{"formula": "Ti2Ru3Bi2", "sg": "R3m, #160", "xc": "r2SCAN", "unit-cell volume (hexagonal axes, Z = 3) [Å³]": 374.7, "volume per atom [Å³]": 17.84}